DFT results

SrAs2O6 (P-31m), at 300 K by r2SCAN meta-GGA → κ_L,a 16 W/m·K, b-axis lattice thermal conductivity 16 W/m·K, phonon thermal conductivity parallel to c 6.8 W/m·K
Cu3OF5 (P-1) by r2SCAN meta-GGA → bulk modulus 87 GPa